Mg2CuAuSn2 (space group P-4m2) by PET-MAD-S 1.6 (machine-learned potential) → conventional cell volume 126.0 Å³, number of atoms in the cell 6
GeSc2SeTe3 (space group Imm2) by PET-OMat-S (machine-learned potential) → cell volume 398.6 Å³, number of formula units Z 2
Ba2GaAsP (space group Pmmn) by SevenNet-0 (machine-learned potential) → unit cell volume (10 atoms) 312.2 Å³
YbAgGe (space group P-62m) by DFT (PBEsol) → cell volume 179.1 Å³, number of atoms in the cell 9
YCr4B4 (space group Ccce) by DFT (PBE) → conventional cell volume 388.1 Å³, number of atoms in the cell 36
Hf2ZrS6 (space group R-3) by optB88-vdW → volume of the conventional unit cell (hexagonal axes) 606.3 Å³, number of atoms in the cell 27, volume per atom 22.46 Å³
lanthanum lutetium oxide (space group P3m1) by DFT (PBEsol) → unit cell volume (5 atoms) 71.43 Å³
TlAlS2 (space group I-4m2) by r2SCAN meta-GGA → cell volume V 185.1 Å³, number of formula units Z 2
Cs6OPo2 (space group P-3m1) by r2SCAN meta-GGA → unit cell volume (Z = 1) 404.4 Å³, volume per atom 44.94 Å³
Y2ScInN4 (space group Cmmm) by DFT (PBEsol) → unit cell volume (16 atoms) 210.9 Å³
Ag8GeS6 (space group Pna21) by AM05 (remark: it relaxed far from the starting structure) → conventional cell volume (60 atoms) 1168 Å³
rhombohedral BFO (space group R3c) by DFT (PBEsol) → unit-cell volume (hexagonal axes, 30 atoms) 363.0 Å³
RbBaInBr6 (space group P-31c) by r2SCAN+rVV10 → unit cell volume 699.3 Å³, number of atoms in the cell 18
BaSrTi2O6 (space group Fm-3m) by DFT (PBEsol) → unit cell volume (40 atoms) 490.1 Å³
Tl2HgO2 (space group C2/m) by r2SCAN+rVV10 → conventional cell volume (10 atoms) 231.5 Å³, volume per atom 23.15 Å³
Ba4CaSe5 (space group R-3m) by DFT-LDA → unit cell volume (hexagonal axes) 962.3 Å³, number of atoms in the cell 30